Computed values

compound  symmetry  system  method  result
Nb2CAs MAX phase  -  neutral arsenic vacancy, As-rich regime  DFT (r2SCAN)  unrelaxed formation energy E_f 2.57 eV; net moment change 0.0 Bohr magnetons
hexagonal CoNb3S6  P6_322  neutral cobalt vacancy, Co-rich regime  DFT (r2SCAN)  unrelaxed formation energy E_f 1.16 eV; net moment change 1.9 Bohr magnetons
rhombohedral Mg2P2Se6  R-3  neutral selenium vacancy, Se-rich regime  r2SCAN+rVV10  unrelaxed formation energy E_f 1.76 eV; net moment change 0.0 Bohr magnetons
3R-molybdenum sulfide selenide  -  neutral selenium vacancy, Se-rich regime  r2SCAN+rVV10  unrelaxed formation energy E_f 3.02 eV; net moment change 0.0 Bohr magnetons
cubic ScCu4In  F-43m  neutral scandium vacancy, Sc-rich regime  DFT (r2SCAN)  unrelaxed formation energy E_f 2.95 eV; net moment change 0.0 Bohr magnetons
Sr3AlSb3  Cmce  neutral Sb vacancy, site 8f at 0 0.21 0.39, Sb-rich  r2SCAN+rVV10  unrelaxed formation energy E_f 3.31 eV
orthorhombic BaSrZn4  Immm  neutral strontium vacancy, Sr-rich regime  DFT (r2SCAN)  unrelaxed formation energy E_f 2.71 eV
Sc3RuC4  Immm  neutral Ru vacancy, Ru-rich  DFT (r2SCAN)  unrelaxed formation energy E_f 2.69 eV; net moment change 0.0 Bohr magnetons
MgSn(BO3)2  R-3  neutral Mg vacancy, Mg-rich  DFT (r2SCAN)  unrelaxed formation energy E_f 11.41 eV; net moment change 2 Bohr magnetons